With DFT-r2SCAN, we obtain for Sr3Cu2Ga7 [#166] a hyperbolic bandwidth of 0.00 eV and a mean interband ε″ (800–2500 nm) of 45.